According to r2SCAN+rVV10+SOC, Mg₄Pt₂PdAg (R3̄m, rhombohedral) has a volume of the conventional unit cell (hexagonal axes, 24 atoms) of 380.4 Å³. According to GGA-PBEsol, Pd₂Pt₂Si₃Ge (Pm, monoclinic) has a cell volume of 120.3 Å³, a number of atoms in the cell of 8 and a volume per atom of 15.04 Å³. At the r2SCAN+rVV10 level, Ag₈GeTe₆ (Pmn2₁, orthorhombic) shows a volume of the conventional unit cell of 777.6 Å³ and a number of atoms in the cell of 30. According to r2SCAN+U, VO₂ (vanadium dioxide) (Pca2₁, orthorhombic) has a conventional cell volume (12 atoms) of 117.4 Å³.